DFT results

With r2SCAN with HSE06 band edges, we obtain for Ru on Zr's site in monoclinic ZrO2 (P21/c) (remark: further charges may be stable) a full width at half maximum of the emission band at 300 K for electron capture at charge 0 of 0.71 eV.
Calculations on Al_Hf in Ba2HfSe2S2 (I4/mmm, no. 139) with r2SCAN+rVV10 with HSE06 band edges (remark: further charges may be stable) yield a full width at half maximum of the emission band at 300 K for electron capture at charge 0 of 0.41 eV.
With r2SCAN with HSE06 band edges, we obtain for Er_Ta in B-tantalum pentoxide (remark: further charges may be stable) a full width at half maximum of the emission band at 300 K for electron capture at charge -1 of 0.71 eV.
With r2SCAN+rVV10 with HSE06 band edges, we obtain for Al_Zn in ZnBeTe2 (Pmn21, no. 31) a luminescence band width at 300 K for capture of a hole by the defect with charge -1 of 0.42 eV.